{"compound": "LiO3Br", "space_group": "No. 160", "method": "GW (G0W0@LDA)", "calculated smallest valence-to-conduction band gap at the same k-point [eV]": 6.434}
{"compound": "TiNb2CN2", "space_group": "I4/mmm", "method": "r2SCAN+D3(BJ)+SOC", "E_form [eV atom⁻¹]": -1.26}
{"compound": "PtNiGe2", "space_group": "No. 14", "method": "DFT-r2SCAN", "remark": "doubtful: it includes the strain energy of another functional's geometry", "E_form [eV atom⁻¹]": -0.36}
{"compound": "nickeline (NiAs)", "system": "-1.6% biaxial strain parallel to (0001)", "method": "DFT-PBE", "lowest zone-center optical phonon frequency (negative if imaginary) [cm⁻¹]": 125.4}